Simulation summary

| compound | space group | functional | remark | result |
|---|---|---|---|---|
| LaCoO3 | Imma | BEEF-vdW | - | cell volume V (20 atoms) 229.6 Å³; volume per atom 11.48 Å³ |
| monoclinic CuNb2O6 (copper niobate) | C2/m | r²SCAN | not the ground state | volume of the unit cell 217.4 Å³; number of formula units Z 2 |
| orthorhombic Ca1 In1 Ni1 | Pnma | r²SCAN | - | unit cell volume (12 atoms) 250.3 Å³ |
| wurtzite mercury telluride | - | r²SCAN | - | unit-cell volume 142.5 Å³; number of atoms in the cell 4 |
| monoclinic GaSe (gallium selenide) | C2/m | HSE06+D3 | - | unit cell volume (24 atoms) 625.7 Å³ |
| tetragonal Ir1 Lu1 Si3 | I4mm | GGA-PBEsol | - | unit cell volume 164.4 Å³; number of formula units Z 2 |
| Fe3TiN4 | R-3m | OFR2 | - | volume of the conventional unit cell (hexagonal axes, 24 atoms) 203.5 Å³ |
| rhombohedral Re4 Ta3 Zr1 | R3m | r²SCAN | - | unit-cell volume (hexagonal axes) 1243 Å³; number of atoms in the cell 72; volume per atom 17.27 Å³ |
| (NH4)3KSn4F12 | P1 | HSEsol | - | unit-cell volume (32 atoms) 403.2 Å³ |
| Ti2VSi6 | C222 | r²SCAN | - | volume of the unit cell (18 atoms) 242.2 Å³ |
| monoclinic K3 S6 Sc2 U1 | C2/m | r²SCAN | - | unit-cell volume 589.7 Å³; number of formula units Z 2 |
| trigonal Ba2 Fe6 O11 | P321 | r²SCAN+U | - | volume of the unit cell (Z = 1) 294.5 Å³; volume per atom 15.50 Å³ |
| tetragonal Ag1 Cu2 Pt2 | I4mm | PET-OMat-S (machine-learned potential) | - | unit cell volume 144.7 Å³; number of atoms in the cell 10 |
| SrMg3In | P21/m | r²SCAN | - | cell volume V 285.8 Å³; number of atoms in the cell 10; volume per atom 28.58 Å³ |
| rhombohedral germanium telluride | - | r²SCAN+D4 | - | volume of the unit cell (hexagonal axes, 6 atoms) 167.9 Å³; volume per atom 27.99 Å³ |
| hexagonal Al3 Ir2 Mg3 Rh1 | P-62m | HSE12s+SOC | - | volume of the conventional unit cell 137.6 Å³; number of atoms in the cell 9 |
| rhombohedral As5 Ga4 In3 Sb2 | R3m | PET-OMAD-S (machine-learned potential) | - | volume of the unit cell (hexagonal axes) 1124 Å³; number of atoms in the cell 42 |
| orthorhombic NiTeO3 (nickel tellurite) | Pnma | r²SCAN | - | unit cell volume (Z = 4) 232.0 Å³; volume per atom 11.60 Å³ |
| B2 ruthenium aluminide | - | GGA-PBEsol | - | cell volume (2 atoms) 26.37 Å³ |
| Na2SiO3 | Cmc21 | PBE+D3 | - | conventional cell volume 307.4 Å³; number of atoms in the cell 24 |
| Bi4MgTe7 | P-3m1 | r²SCAN+rVV10 | - | conventional cell volume 404.4 Å³; number of atoms in the cell 12 |
| cubic double perovskite strontium aluminum tantalate | - | r²SCAN | - | unit cell volume (Z = 4) 473.5 Å³ |
| Na3VO2F4 | Pc | r²SCAN | - | unit cell volume 242.4 Å³; number of formula units Z 2 |
| tetragonal BeP2N4 (beryllium phosphorus nitride) | I-4 | r²SCAN | - | unit cell volume 127.4 Å³; number of atoms in the cell 14 |